InGa2PAs2 (Cm, no. 8) | GGA-PBEsol | lowest zone-center optical phonon frequency (negative if imaginary) 60.09 cm-1 | directionally averaged linear coefficient of thermal expansion (CTE) at 300 K 5.115 ppm/K | average Grüneisen parameter at 300 K 0.642 | CP(T = 300 K) 138.60 J/(mol K) | S_298.15 199.74 J/(mol K)
TiSSe (Pnma, no. 62) | r²SCAN | lowest zone-center optical phonon frequency (negative if imaginary) 29.76 cm-1 | directionally averaged linear coefficient of thermal expansion (CTE) at 300 K 19.39 ppm/K | average Grüneisen parameter at 300 K 0.638 | CP(T = 300 K) 69.03 J/(mol K) | S_298.15 92.73 J/(mol K)
chalcopyrite CuBS2 | GGA-PBEsol | lowest zone-center optical phonon frequency (negative if imaginary) 100.0 cm-1 | directionally averaged linear coefficient of thermal expansion (CTE) at 300 K 7.009 ppm/K | average Grüneisen parameter at 300 K 1.150 | CP(T = 300 K) 78.28 J/(mol K) | S_298.15 81.16 J/(mol K)
Sr2TiNbO6 (I4/m, no. 87) | GGA-PBEsol | lowest zone-center optical phonon frequency (negative if imaginary) 23.51 cm-1 | directionally averaged linear coefficient of thermal expansion (CTE) at 300 K 9.451 ppm/K | basal-plane linear expansion coefficient α⊥ at 300 K 13.63 ppm/K | linear thermal expansion coefficient parallel to the c axis at 300 K 1.101 ppm/K | average Grüneisen parameter at 300 K 1.853 | CP(T = 300 K) 205.8 J/(mol K)